NbHf3CN2 (Imm2), -0.5% uniaxial strain along [001]
functional: r²SCAN
density of states within about 0.2 eV of the Fermi level: 0.415 states/eV per atom
energy relative to the unstrained cell: 0.452 meV/atom
uniaxial stress, positive in tension: -1.979 GPa

NbRu3 (Pmm2), on the lattice of MoRu3
functional: HSE06
density of states within about 0.2 eV of the Fermi level: 0.872 states/eV per atom
mean Fermi velocity: 4.371 10⁵ m/s

Hf4SiC2P (P-6m2)
functional: HSE06
density of states within about 0.2 eV of the Fermi level: 0.256 states/eV per atom

GaFe5 (C2/m), +2.4% uniaxial strain along [010]
functional: PBEsol+SOC
density of states within about 0.2 eV of the Fermi level: 0.587 states/eV per atom
largest spin moment on one atom: 2.342 μB
largest orbital moment on one atom, in size: 0.062 μB

AlMoTaTi (P4mm), (110) surface plane, 9.2 Å film
functional: r2SCAN+SOC
density of states within about 0.2 eV of the Fermi level: 0.752 states/eV per atom

IrV8 (I4/mmm), (100) surface plane, 8.9 Å film
functional: r²SCAN
density of states within about 0.2 eV of the Fermi level: 1.150 states/eV per atom

Ni3PtFe3Mn (Cm), +1.2% shear strain between [010] and [001]
functional: HSE06
remark: not the ground state
density of states within about 0.2 eV of the Fermi level: 0.360 states/eV per atom
spin polarisation near the Fermi level: -46.05 %
largest spin moment on one atom: 3.870 μB

Au2Ca2AsSb (P3m1), +2% biaxial strain in the (0001) plane
functional: SCAN
density of states within about 0.2 eV of the Fermi level: 0.082 states/eV per atom